Simulation summary

With r²SCAN, we obtain for TiRh2Au (P4/mmm) a volume of the unit cell of 59.04 Å³ and a number of atoms in the cell of 4. Calculations on tetragonal RbAgSe (P4/nmm, tetragonal) with LDA yield a volume of the unit cell (6 atoms) of 153.9 Å³.